Computed values

| Crystal | Space group | System | Theory | Remark | Result |
|---|---|---|---|---|---|
| rhombohedral LaBN2 | R-3m | - | TASK | - | hole mass (harmonic mean over directions) 0.862 m_e |
| tetragonal TaV5Pt2 | P-4m2 | - | r²SCAN | - | width of hyperbolic range 0.00 eV; mean interband ε2 from 800 to 2500 nm 61 |
| tetragonal AgIn2SbTe2 | I-4m2 | - | rVV10 | without LO-TO splitting | highest zone-center phonon 166 cm-1 |
| monoclinic CaVF4 | C2/c | - | r2SCAN+U | - | magnetisation 0.46 T |
| rhombohedral YbPuO4 | R-3m | - | r²SCAN | - | energy above hull 0.0 meV/atom; cohesive energy 6.11 eV/atom; density 10.82 g/cm³; formation energy with spin-orbit coupling -3.406 eV/atom |
| orthorhombic Mn3NiIr4 | Pmmm | - | r²SCAN | - | electrons per atom (filled shells, Mn 3d) 5.6; band centre from the Fermi level (filled shells, Mn 3d) -3.03 eV; electrons per atom (filled shells, Ni 3d) 8.7; band centre from the Fermi level (filled shells, Ni 3d) -2.06 eV; electrons per atom (filled shells, Ir 5d) 8.0; band centre from the Fermi level (filled shells, Ir 5d) -3.41 eV |
| orthorhombic Ca2GeN | Cmcm | - | r²SCAN | - | interband ε2 (3 eV) 10; interband ε2 (5 eV) 5.3 |
| 4H-SiC | P63mc | Ga on Si's site next to Si on C's site | r²SCAN | Ga_Si–Si_C(+1) can rearrange into a lower defect; Ga_Si–Si_C can rearrange into a lower defect | binding energy (positive if they attract) (Ga_Si(0) + Si_C(+1) → Ga_Si–Si_C(+1)) 1.01 eV |
| LaAg2Zn2 | I4/mmm | - | r²SCAN | - | formation energy -0.26 eV/atom |
| h-boron nitride | P63/mmc | B(N)-Be(B) complex | HSE | - | transition level above valence band (0/-1) 2.93 eV; transition level below conduction band (0/-1) 2.62 eV; transition level above valence band (-1/-2) 4.37 eV; transition level below conduction band (-1/-2) 1.19 eV |
| tetragonal MgZr2Rh5B2 | P4/mbm | - | r²SCAN | - | volume 13.7 Å³/atom |
| post-perovskite magnesium metasilicate | - | (001) surface | r²SCAN | - | surface energy 1.17 J/m2 |
| BaSi | Cmcm | - | r²SCAN | - | highest phonon energy 41 meV |
| SrCu2O2(100) [I41/amd] covered by GaN(10-10) [P63mc] | - | - | r2SCAN+rVV10 with HSE06 band edges | - | valence offset (film less substrate) -0.56 eV; conduction offset (film less substrate) -0.45 eV |
| monoclinic Cs3InPu2Br9 | C2/m | - | r2SCAN+rVV10 | - | computed band gap 0.00 eV |
| AmSb5O12 | R-3m | - | r²SCAN | - | mean Bader charge (Am) 2.21 e; mean Bader charge (Sb) 2.68 e; mean Bader charge (O) -1.30 e |